[DFT (r2SCAN)] Ba₂CaTc₂N₆ (space group No. 12): hole mass (along b) = 1.0 m_e, hole mass (at 7° from a) = 8.0 m_e, hole mass (at 7° from the normal to the ab plane) = 25 m_e
[r2SCAN+U] Na₂FeCl₄ (space group No. 55): field gradient Vzz (Na) = -0.45 ×10²¹ V/m², field gradient's asymmetry (Na) = 0.50, quadrupole coupling size (Na) = 1.14 MHz, highest NQR line (Na) = 0.595 MHz, field gradient Vzz (Fe) = 17.3 ×10²¹ V/m², field gradient's asymmetry (Fe) = 0.09